Simulation summary

Within r2SCAN meta-GGA, CuFeCrSe4 (space group P4_122) is found to have a net moment per formula unit of 0.00 μB.
Within r2SCAN+rVV10, K2HfF6 (space group P4/mnc) is found to have a net moment per formula unit of 0.00 μB.
Within LDA (VWN), AuMnSb (space group I-4m2) is found to have a net moment per formula unit of 0.00 μB.
SrLa3Rh4O12 (space group Pm) was studied in r2SCAN meta-GGA, where its net moment per formula unit equals 0.94 μB.
Sr5GeAs2 (space group P-1) was studied in HSE06 hybrid DFT, where its net moment per formula unit equals 0.00 μB.
L21 Co2MnAl was studied in r2SCAN meta-GGA, where its net moment per formula unit equals 4.14 μB.
PdNi2 (space group Immm) was studied in DFT (PBEsol), where its net moment per formula unit equals 1.74 μB.
Within r2SCAN+D4, Zr4OCl4 (space group R-3m) is found to have a net moment per formula unit of 0.00 μB.
NaTlCl4 (space group I-42m) was studied in r2SCAN+rVV10, where its net moment per formula unit equals 0.00 μB.
ScGeSi (space group Cmcm) was studied in DFT (PBEsol), where its net moment per formula unit equals 0.00 μB.
KAuTe (space group Pmma) was studied in r2SCAN meta-GGA, where its net moment per formula unit equals 0.00 μB.
La2SnSe4 (space group I-42d) was studied in r2SCAN meta-GGA, where its net moment per formula unit equals 0.00 μB.